First-principles data

According to r2SCAN meta-GGA, Zr2Si2TeS (space group P4mm, tetragonal) has a mean energy of the filled tellurium 5p states measured from the Fermi level of -3.23 eV, a sulfur 3p occupation number per atom of 4.6 and a mean energy of the filled sulfur 3p states measured from the Fermi level of -3.99 eV.
According to r2SCAN+rVV10, La6Bi3As2Te (space group C2/m, monoclinic) has a mean energy of the filled bismuth 6p states measured from the Fermi level of -1.98 eV, an arsenic 4s occupation number per atom of 1.5, a mean energy of the filled arsenic 4s states measured from the Fermi level of -10.35 eV, an arsenic 4p occupation number per atom of 3.8, a mean energy of the filled arsenic 4p states measured from the Fermi level of -2.43 eV and a tellurium 5s occupation number per atom of 1.6.
At the r2SCAN+rVV10 level, Tl2RhBr6 (space group Fm-3m) shows a mean energy of the filled bromine 4p states measured from the Fermi level of -1.86 eV.
At the r2SCAN+rVV10 level, K4Y3MnTe8 (space group R-3m, rhombohedral) shows a mean energy of the filled tellurium 5s states measured from the Fermi level of -10.25 eV, a tellurium 5p occupation number per atom of 4.9 and a mean energy of the filled tellurium 5p states measured from the Fermi level of -1.79 eV.